DFT results

Formula, Symmetry, Method, Result
Zr3Mn2Al6, Pmmn, r²SCAN, electric field gradient (EFG) Vzz at manganese nuclei 4.24 ×10²¹ V/m²; Mn quadrupolar asymmetry parameter ηQ 0.17; Mn quadrupolar coupling magnitude 33.8 MHz; highest Mn NQR frequency 10.1 MHz
Au2ZnIn2, Pmmn, r²SCAN, electric field gradient (EFG) Vzz at zinc nuclei 2.30 ×10²¹ V/m²; Zn quadrupolar asymmetry parameter ηQ 0.98; Zn quadrupolar coupling magnitude 6.78 MHz; highest Zn NQR frequency 1.80 MHz
Hf3Rh2Pd2, C2/m, r²SCAN, electric field gradient (EFG) Vzz at rhodium nuclei -7.58 ×10²¹ V/m²; Rh quadrupolar asymmetry parameter ηQ 0.60; electric field gradient (EFG) Vzz at palladium nuclei -1.21 ×10²¹ V/m²; Pd quadrupolar asymmetry parameter ηQ 0.68; Pd quadrupolar coupling magnitude 19.3 MHz; highest Pd NQR frequency 5.38 MHz
SrLaI2Br2, C2/c, r2SCAN+rVV10, electric field gradient (EFG) Vzz at bromine nuclei -8.58 ×10²¹ V/m²; Br quadrupolar asymmetry parameter ηQ 0.47; Br quadrupolar coupling magnitude 64.1 MHz; highest Br NQR frequency 33.2 MHz
ZrAuGa, P-6m2, r²SCAN, electric field gradient (EFG) Vzz at gallium nuclei 7.40 ×10²¹ V/m²; Ga quadrupolar asymmetry parameter ηQ 0.00; Ga quadrupolar coupling magnitude 30.6 MHz; highest Ga NQR frequency 15.3 MHz
Sr2NiIr3Sb4, P-4m2, r²SCAN, electric field gradient (EFG) Vzz at strontium nuclei -1.51 ×10²¹ V/m²; Sr quadrupolar asymmetry parameter ηQ 0.95; Sr quadrupolar coupling magnitude 11.2 MHz; highest Sr NQR frequency 1.72 MHz; electric field gradient (EFG) Vzz at nickel nuclei 0.40 ×10²¹ V/m²; Ni quadrupolar asymmetry parameter ηQ 0.00
Ti4Cu3Zn2, C2/m, r²SCAN, electric field gradient (EFG) Vzz at zinc nuclei -3.21 ×10²¹ V/m²; Zn quadrupolar asymmetry parameter ηQ 0.26; Zn quadrupolar coupling magnitude 9.47 MHz; highest Zn NQR frequency 2.80 MHz
Mg3Ga, P63/mmc, r²SCAN, electric field gradient (EFG) Vzz at magnesium nuclei -0.31 ×10²¹ V/m²; Mg quadrupolar asymmetry parameter ηQ 0.21; Mg quadrupolar coupling magnitude 1.51 MHz; highest Mg NQR frequency 0.449 MHz; electric field gradient (EFG) Vzz at gallium nuclei -0.12 ×10²¹ V/m²; Ga quadrupolar asymmetry parameter ηQ 0.00
Ge3AsTe4, Imm2, r2SCAN+rVV10, electric field gradient (EFG) Vzz at arsenic nuclei 6.49 ×10²¹ V/m²; As quadrupolar asymmetry parameter ηQ 0.03; As quadrupolar coupling magnitude 48.8 MHz; highest As NQR frequency 24.4 MHz
SrCa2Au4, Immm, r²SCAN, electric field gradient (EFG) Vzz at strontium nuclei 2.57 ×10²¹ V/m²; Sr quadrupolar asymmetry parameter ηQ 0.37; Sr quadrupolar coupling magnitude 19.0 MHz; highest Sr NQR frequency 3.13 MHz; electric field gradient (EFG) Vzz at calcium nuclei 0.58 ×10²¹ V/m²; Ca quadrupolar asymmetry parameter ηQ 0.68
LaCrO4, P21/c, r2SCAN+U, electric field gradient (EFG) Vzz at lanthanum nuclei 11.6 ×10²¹ V/m²; La quadrupolar asymmetry parameter ηQ 0.48; La quadrupolar coupling magnitude 57.7 MHz; highest La NQR frequency 12.1 MHz; electric field gradient (EFG) Vzz at chromium nuclei -6.13 ×10²¹ V/m²; Cr quadrupolar asymmetry parameter ηQ 0.77
La2Pt4Zn3Ga, P-4m2, r²SCAN, electric field gradient (EFG) Vzz at lanthanum nuclei 2.28 ×10²¹ V/m²; La quadrupolar asymmetry parameter ηQ 0.94; La quadrupolar coupling magnitude 11.4 MHz; highest La NQR frequency 2.20 MHz; electric field gradient (EFG) Vzz at gallium nuclei -2.22 ×10²¹ V/m²; Ga quadrupolar asymmetry parameter ηQ 0.00